PBEsol predicts that Sr3Ga2As4 (C2/c, No. 15) (biaxially strained by +1.6% in the (100) plane, cell otherwise fixed) has a harmonic average of the effective mass of holes over crystal directions of 0.189 m0, an energy difference ΔE with respect to the unstrained lattice of 4.324 meV/atom and a mean in-plane normal stress in the tension-positive convention of 1.710 GPa.

r²SCAN predicts that L21 LaCu2In has a shear elastic modulus of 23.9 GPa, an E-modulus of 65.1 GPa, a ν of 0.36, a theoretical density of 7.86 g cm⁻³, a bulk modulus of 79.0 GPa and a universal elastic anisotropy index of 0.91.

r²SCAN predicts that NaSbTe2 (R-3m) has a calculated E_P at the smallest direct gap of 0.71 eV.

DD-RSH-CAM predicts that a V_Se center in Ag2BeSnSe4 (I-4, No. 82) (remark: further charges may be stable) has a (+2/+1) level relative to the valence band maximum of 0.20 eV, a (+2/+1) level's depth below the conduction band minimum of 1.57 eV, a (+1/0) level relative to the valence band maximum of 0.29 eV and a (+1/0) level's depth below the conduction band minimum of 1.48 eV.

r2SCAN+rVV10 predicts that non-crystalline (SnO2)0.77(ZrO2)0.23 (remark: a learned potential made the glass; this method failed its lab check; its conductivities tend to be low) has a κ_AF(100 K) of 0.445 W/m·K, a κ_AF(150 K) of 0.607 W/m·K, a κ_AF(200 K) of 0.724 W/m·K, a κ_AF(250 K) of 0.807 W/m·K, a κ_AF(400 K) of 0.938 W/m·K and a κ_AF(500 K) of 0.979 W/m·K.

r²SCAN predicts that Co2NiZn (P4mm) has a nearest-neighbour Co–Co distance of 2.44 Å, a Co–Ni nearest-neighbor distance of 2.46 Å and a Ni–Zn nearest-neighbor distance of 2.53 Å.

r2SCAN+rVV10 predicts that C12H18N2Zn (P-1) has a H–C nearest-neighbor distance of 1.08 Å, a N–C nearest-neighbor distance of 1.30 Å, a nearest-neighbour C–C distance of 1.39 Å and a Zn–C nearest-neighbor distance of 1.98 Å.

r²SCAN predicts that CsKHgO2 (I4mm, No. 107) has a formation energy per atom of -1.14 eV per atom.

r²SCAN predicts that a V_Si^{0} center in ordered Sn0.25Ge0.5Si0.25 (I-42d, No. 122) (under silicon-rich conditions) has a formation energy of 2.74 eV.

r²SCAN predicts that BaLa5Ga3 (P21/c) has a volume of 32.6 Å3/atom.

r2SCAN+rVV10 predicts that LiTlSe2 (I-42d, No. 122) has an electron effective mass in the ab plane of 0.22 m0 and an electron m* (∥ c) of 0.27 m0.

r²SCAN gives ThSi (Pnma) a L* value of 80, a redness (a*) of 0.00, a b* (CIELAB color) of 7 and a C*_ab of 7.

PBEsol predicts that WMo2Co2 (I4mm) has a B_0 of 238 GPa.

r2SCAN+U gives Ca2TiMoO6 (P-1, No. 2) a volume of 11.6 Å3/atom.

r2SCAN+rVV10 with HSE06 band edges gives CsH(100)/cubic La2O3(110) a valence-band edge of CsH above that of La2O3 of 0.792 eV and a conduction-band edge of CsH above that of La2O3 of -0.896 eV.

PBEsol gives W2Ru2Cu3Ni (Fmmm, No. 69) a N(E) within ~0.4 eV of E_F of 0.745 states/eV per atom, an isotropic shear modulus μ (Hill approximation) of 66.81 GPa, a Hill-averaged Young's modulus of 184.5 GPa, an isotropic Poisson ratio (VRH) of 0.381, a polycrystalline longitudinal sound velocity of 5.123 km s⁻¹ and a S-wave velocity of the polycrystalline material of 2.247 km s⁻¹.